DFT results

Within OFR2, rhombohedral NaLiCaMgBr6 (space group R3) (remark: doubtful: it includes the strain energy of another functional's geometry) is found to have an E_mix (ref. Li2CaMgBr6 and Na2CaMgBr6, both R3) of 7.332 meV atom⁻¹.